Calculated properties

Formula  Symmetry  Theory  Result
Sc₂CoCu  P4/mmm, No. 123  r²SCAN  L* value 72; a* coordinate in CIELAB color space 3; b* 2; CIELAB chroma C* 3
Sc₂CrTeO₈  Cmmm, No. 65  r²SCAN  bulk-to-shear modulus ratio 2.07; longitudinal sound velocity vL 8.14 km s⁻¹; shear sound velocity 4.41 km s⁻¹; mean sound speed 4.92 km s⁻¹; T_Debye 653 K; minimum phonon thermal conductivity 1.9 W/(m·K)